First-principles data

When tetragonal potassium hexabromoplatinate (K2PtBr6) (P4/mnc, tetragonal) is calculated with DFT (PBEsol), the unit cell volume (Z = 2) is 533.4 Å³. When orthorhombic PtSnSe4 (Imma, orthorhombic) is calculated with PET-OMat-S (machine-learned potential), the unit cell volume (24 atoms) is 634.8 Å³. We ran DFT (r2SCAN) on orthorhombic Al2PtSc (Cmcm, orthorhombic) and found that its cell volume V (16 atoms) is 276.6 Å³. We ran DFT (PBEsol) on orthorhombic Ca2AsSb2 (Immm, orthorhombic) and found that its cell volume V is 262.8 Å³ and its number of atoms in the cell is 10. When U4ReOsAl6 (P-3m1) is calculated with DFT (LDA), the unit-cell volume is 205.5 Å³ and the number of atoms in the cell is 12. We ran DFT (r2SCAN) on SrRh5As2 (Immm) and found that its volume of the unit cell is 269.3 Å³, its number of formula units Z is 2 and its volume per atom is 16.83 Å³. We ran PET-MAD-S 1.6 (machine-learned potential) on KTaO3 (Pm-3m) and found that its unit cell volume (5 atoms) is 63.71 Å³. When orthorhombic PtZrSi (Pnma, orthorhombic) is calculated with DFT (PBEsol), the cell volume (12 atoms) is 192.7 Å³ and the volume per atom is 16.06 Å³.